First-principles data

MoBaTlF6 (P-31c, trigonal) by r2SCAN+U => electron effective mass 0.80 m_0
ZnCu2SiS2Se2 (Fmm2, orthorhombic) by r²SCAN => electron effective mass 0.19 m_0
AgMgCl3 (P-31m, trigonal) by GGA-PBEsol => electron effective mass 0.42 m_0
Sr4TaVN2O6 (Amm2) by r²SCAN => electron effective mass 1.30 m_0